crystal, symmetry, system, experiment, theory, remark, result
La2SiO5, P21/c, "Sc substituting for La (8-fold site), 1 in 8", "La2SiO5 (P21/c): optical gap = 4.94 eV (undoped, indirect Tauc plot, diffuse reflectance)", DD-RSH-CAM, -, computed max. energy gap near EF 7.755 eV; computed energy gap between occupied and unoccupied states 7.755 eV
Rh4SbTe3, P1, -, -, DFT-r2SCAN, -, theoretical density 9.38 g cm⁻³; decomposition energy (negative if stable) 20 meV/atom; cohesive energy (E_coh) 4.30 eV/atom; total DOS at the Fermi energy 0.40 per eV per atom
orthorhombic perovskite SmFeO3, -, 300 K, -, r2SCAN+U, -, lattice heat conductivity 6.2 W/mK; kL (no isotope scattering) 6.3 W/mK; κL at 100 nm grain size 3.9 W/mK; lattice contribution to the thermal diffusivity 2.2 mm²/s; heat capacity at constant volume (Cv) 2.84 MJ/(m³ K); heat-capacity-weighted phonon–phonon linewidth in per cent of frequency 2.4
AgSe3I, Pmna, -, -, r2SCAN+rVV10, -, 4d-projected electron count per Ag site in the occupied bands 9.9; VBM-referenced center of mass of the occupied Ag 4d partial DOS -3.12 eV; 4p-projected electron count per Se site in the occupied bands 4.1; 5p-projected electron count per I site in the occupied bands 5.5; VBM-referenced center of mass of the occupied I 5p partial DOS -1.78 eV
ScSeS, P-1, -, -, DFT-r2SCAN, -, specific heat capacity at constant volume cV (T = 298 K) 0.443 J/(g K)
Ba3Ag2P4, C2/m, -, -, DFT-PBEsol, -, bulk modulus B 51 GPa
Cu2Co(AsO4)2, P-1, -, -, r2SCAN+U and HSE06, -, ε_inf 3.57; ε_ionic 5.67; real part of the refractive index 1.89; refractive index anisotropy (Δn) 0.144; optical reflectivity at photon energies below Eg 0.095; electronic part of the polarisability (αel) 17.0 Å³ per formula unit
CaGd2Cu2Al7, R-3m, -, -, DFT-r2SCAN, -, absolute value of the nuclear quadrupole coupling constant of gadolinium 88.1 MHz; highest pure quadrupole resonance frequency of gadolinium 44.0 MHz; copper electric field gradient (Vzz) -0.86 ×10²¹ V/m²; asymmetry parameter of the electric field gradient at Cu 0.00; absolute value of the nuclear quadrupole coupling constant of copper 4.60 MHz; highest pure quadrupole resonance frequency of copper 2.30 MHz
Ta4BTe8, Pbam, -, -, r2SCAN+rVV10, -, wavenumber shift per unit pressure of the highest-lying mode -1.3 cm-1/GPa; γi of the highest-frequency mode -0.05; minimum of −∂ln ωi/∂ln V over modes with ωi ≥ 50 cm-1 -0.5; B 24 GPa
Mg5Ga2As6, Pbam, -, -, DFT-r2SCAN, -, gallium electric field gradient (Vzz) 1.57 ×10²¹ V/m²; asymmetry parameter of the electric field gradient at Ga 0.72; absolute value of the nuclear quadrupole coupling constant of gallium 6.49 MHz; highest pure quadrupole resonance frequency of gallium 3.52 MHz
Co3SiGe2, P-3m1, -, -, DFT-r2SCAN, -, average volume per atom 12 Å³ per atom
Pd3CrO6, Cmmm, -, -, DFT-r2SCAN, "has imaginary modes; may be too low, without LO-TO splitting", maximum phonon frequency 731 cm⁻¹